First-principles data

CaFeCmHfO6 [F-43m] by HSE06 → calculated band-gap energy 3.7 eV